Computed values

| Compound | Symmetry | System | Functional | Result |
|---|---|---|---|---|
| Ni3Ti-type HfPd₃ | - | holes | HSE06+SOC | maximum power factor per unit relaxation time (PF/τ) at room temperature 0.068 ×10¹⁰ W/(m K² s); maximum power factor per unit relaxation time (PF/τ) at 600 K 0.19 ×10¹⁰ W/(m K² s); maximum power factor per unit relaxation time (PF/τ) at 900 K 0.60 ×10¹⁰ W/(m K² s) |
| BaYCuSeS₂ | Cmcm | holes | r2SCAN+SOC | maximum power factor divided by relaxation time at room temperature with a Seebeck coefficient magnitude of at least 100 μV/K 8.5 ×10¹⁰ W/(m K² s) |